First-principles data

At the HSE06 level, tapiolite-(Mn) (manganese tantalate) shows a calculated bandgap energy of 3.22 eV.
According to HSE06, the (100) surface of LaPd$_{2}$SbP [P4/nmm] (thickness t = 4.5 Å) has a work function Φ of 4.44 eV.
At the PET-OMat-S (machine-learned potential) level, FeIr$_{2}$Rh [I4/mmm] shows an elastic tensor component C$_{44}$ of 223.8 GPa, a Poisson's ratio (Hill) of 0.113, an isotropic aggregate V$_{P}$ of 4.841 km s⁻¹, a transverse sound velocity v$_{t}$ of the polycrystalline aggregate of 3.197 km s⁻¹ and a Debye temperature Θ$_{D}$ from the average sound velocity of 438.1 K.
According to PBEsol, TaRuRhGa [F-43m] has a softest optical mode frequency at q = 0 (negative if unstable) of 152.3 cm^-1.
According to r2SCAN, Rb4SnO4 [P-1] has a vib. free energy (50 K) of 37 meV per atom, a vib. free energy (100 K) of 31 meV per atom, a vib. free energy (200 K) of 9 meV per atom, a vib. free energy (298 K) of -23 meV per atom, a vib. free energy (600 K) of -163 meV per atom and a vib. free energy (1000 K) of -407 meV per atom.
According to HSE06+D3, ZrSnS2Se2 [P-3m1] (on the lattice of TiSnS2Se2) has a calculated lowest direct bandgap of 1.645 eV.
According to r²SCAN with the gap of HSE06, with independent particles, BiBO (BiB$_{3}$O$_{6}$) [Pna2$_{1}$] has a maximum principal long-wavelength index of refraction of 2.02 and an E$_{0}$ (Wemple-DiDomenico model) of 9.5 eV.
At the a learned potential level, melt-quenched amorphous Se$_{0.83}$Ga$_{0.12}$Ge$_{0.05}$ shows a density of 4.224 g cm⁻³, an atomic density of 32.803 atoms/nm³ and a MCN of 2.400.